Calculated properties

tetragonal AgF (I4/mmm) by r²SCAN+D3(BJ) → conventional cell volume (8 atoms) 120.9 Å³
half-Heusler ZrCoSb by DFT-r2SCAN → volume of the conventional unit cell 223.1 Å³, number of formula units Z 4
hexagonal Pt5Ag (P-62m) by DFT-HSE06 → volume of the unit cell 93.27 Å³, number of atoms in the cell 6, volume per atom 15.55 Å³
trigonal SrMgAu2Si2 (P-3m1) by PET-OMat-S (machine-learned potential) → volume of the unit cell 123.9 Å³, number of formula units Z 1
monoclinic Co2BeSi (P21) by DFT-r2SCAN → unit-cell volume 78.80 Å³, number of atoms in the cell 8, volume per atom 9.850 Å³
tetragonal LaNbO4 (I41/amd) by DFT-r2SCAN → volume of the conventional unit cell 396.2 Å³, number of formula units Z 4, volume per atom 16.51 Å³
trigonal WTiAl10 (P312) by SG4 → volume of the conventional unit cell (12 atoms) 186.4 Å³, volume per atom 15.53 Å³
CsNpTiTe5 (Pmma) by r²SCAN+rVV10 → volume of the unit cell (Z = 2) 544.8 Å³
monoclinic K4Pb3Bi3Se10 (C2/m) by r²SCAN+rVV10 → conventional cell volume (40 atoms) 1186 Å³
tetragonal Ti2W2N3 (I4/mmm) by PET-OMat-S (machine-learned potential) → unit-cell volume 150.9 Å³, number of formula units Z 2
monoclinic HgBeZn2S2Se2 (P2) by AM05 → cell volume V (Z = 1) 167.3 Å³
tetragonal Ba8HfTi7O24 (I4mm) by DFT-HSE06 → unit cell volume (80 atoms) 1045 Å³, volume per atom 13.06 Å³
rutile (TiO2) by SevenNet-0 (machine-learned potential) → volume of the conventional unit cell (Z = 2) 64.21 Å³
2H-AlP by PET-OMAD-S (machine-learned potential) → cell volume V 81.92 Å³, number of atoms in the cell 4
monoclinic Al8C3Si3 (Cm) by PET-OMat-S (machine-learned potential) → cell volume 446.4 Å³, number of formula units Z 2
hexagonal YbGaGe (P63/mmc) by DFT-r2SCAN → unit cell volume 252.0 Å³, number of formula units Z 4, volume per atom 21.00 Å³
triclinic BaSrAu2O8 (P1) by DFT-PBEsol → cell volume 180.9 Å³, number of atoms in the cell 12
monoclinic Au3Cu7 (C2/m) by MACE-MPA-0 (machine-learned potential) → volume of the unit cell (20 atoms) 278.7 Å³
ScV3Ir12 (Im-3m) by SOGGA → cell volume V (32 atoms) 442.6 Å³
orthorhombic Pb5S3Se2 (Imm2) by DFT-PBE → unit-cell volume (20 atoms) 566.6 Å³
Sc4InGaN2 (P-6m2) by DFT-PBEsol → volume of the unit cell 128.5 Å³, number of formula units Z 1
hexagonal Cs5LiSb2 (P63/mmc) by DFT-PBE → cell volume (16 atoms) 840.3 Å³
monoclinic SrCuUS4 (P21/m) by DFT-r2SCAN → volume of the conventional unit cell (Z = 2) 302.0 Å³
Cu2CdGeS2Se2 (C2) by PET-OMAD-S (machine-learned potential) → cell volume V 334.2 Å³, number of formula units Z 2